InSb3SeTe5 [#6]; PBE+D3(BJ); unit cell volume: 300.2 Å³; number of formula units Z: 1
Ca2MnCl6 [#148]; BEEF-vdW; volume of the unit cell (hexagonal axes, Z = 3): 762.2 Å³; volume per atom: 28.23 Å³
Sc3FeRh2 [#123]; HSE03 (remark: doubtful); unit cell volume (6 atoms): 101.4 Å³; volume per atom: 16.90 Å³
Ca2Ru2O7 [#227]; r2SCAN; cell volume (Z = 8): 1060 Å³
La3Mg2Al7 [#166]; r2SCAN; volume of the conventional unit cell (hexagonal axes, 36 atoms): 792.7 Å³
gupeiite (Fe3Si); PBE; volume of the unit cell (Z = 4): 176.1 Å³
BaAgTeF [P4/nmm]; PBE+D3(BJ); cell volume: 195.7 Å³; number of atoms in the cell: 8
Ga6As3PN2 [#1]; PBEsol; volume of the unit cell (Z = 1): 212.3 Å³
TiVGe2 [#166]; LAK; unit-cell volume (hexagonal axes, Z = 3): 202.2 Å³
LaIrSn [#189]; r2SCAN; conventional cell volume: 207.5 Å³; number of atoms in the cell: 9; volume per atom: 23.05 Å³
AgCuAl2 [Fm-3m]; PET-OMAD-S (machine-learned potential); volume of the unit cell: 232.9 Å³; number of formula units Z: 4; volume per atom: 14.56 Å³
Mg4SnSb [P4/mmm]; LDA; cell volume V (Z = 1): 150.0 Å³
NaLi2GaP2 [I-42d]; r2SCAN+rVV10; volume of the unit cell (24 atoms): 432.7 Å³; volume per atom: 18.03 Å³
MoNiIrSi2 [#6]; r2SCAN; conventional cell volume: 1065 Å³; number of formula units Z: 16; volume per atom: 13.31 Å³
ordered Sc0.5In0.25Al0.25N [#160]; PBE; unit cell volume (hexagonal axes, 24 atoms): 267.6 Å³
SiH [#166]; LDA; volume of the conventional unit cell (hexagonal axes): 176.5 Å³; number of formula units Z: 6; volume per atom: 14.71 Å³
CdY2Cu2 [#127]; PBEsol; unit cell volume: 202.8 Å³; number of formula units Z: 2
Sr5PtIn2 [Pbam]; r2SCAN; unit cell volume: 603.8 Å³; number of formula units Z: 2; volume per atom: 37.74 Å³
MoOI2Cl2 [#1]; rev-vdW-DF2; unit cell volume (Z = 1): 157.7 Å³
NaRhS2 [P-3m1]; revTPSS; unit-cell volume: 71.31 Å³; number of atoms in the cell: 4
BaAl2TiO6 [P4/mmm]; LAK; unit cell volume (10 atoms): 104.8 Å³; volume per atom: 10.48 Å³
CsRu2O5(OH) [Cc]; r2SCAN; volume of the conventional unit cell: 540.0 Å³; number of atoms in the cell: 40
AuAg [#166]; PBE; cell volume (hexagonal axes, 6 atoms): 107.1 Å³
cubic perovskite YAlO3 [#221]; PBE; unit cell volume (Z = 1): 51.36 Å³
BaSrAsBr [#160]; PET-OMAD-S (machine-learned potential); volume of the unit cell (hexagonal axes): 418.9 Å³; number of formula units Z: 3; volume per atom: 34.91 Å³
Bi2Sb2P3Cl3 [#8]; PET-OMAD-S (machine-learned potential); unit-cell volume: 562.7 Å³; number of formula units Z: 2
SiO2 [#82]; r2SCAN; volume of the unit cell (Z = 8): 382.2 Å³; volume per atom: 15.92 Å³
Ca3(BO3)As [#194]; r2SCAN; conventional cell volume: 269.4 Å³; number of formula units Z: 2
RbN3 [#166]; r2SCAN+rVV10; conventional cell volume (hexagonal axes, Z = 3): 274.2 Å³; volume per atom: 22.85 Å³
WMo5N6 [#12]; MACE-MPA-0 (machine-learned potential); unit cell volume (Z = 2): 238.5 Å³
α-Al2O3; MACE-MPA-0+D3(BJ) (machine-learned potential); unit cell volume (hexagonal axes, 30 atoms): 257.3 Å³
PbBiVO5 [#12]; r2SCAN; unit cell volume (Z = 4): 487.7 Å³; volume per atom: 15.24 Å³